Crystal  Space group  Method  Top of the phonon spectrum by r2SCAN [cm⁻¹]  Lowest phonon among the waves that double the cell (negative if imaginary) by r2SCAN [cm⁻¹]  Ratio of the lowest phonon gap's upper edge to its lower (1 if there is no gap) by r2SCAN  Harmonic heat capacity per volume at 298 K by r2SCAN [MJ/(m³·K)]
Mn3Co4Sn  I4/mmm  r²SCAN, harmonic  307  103  1  3.064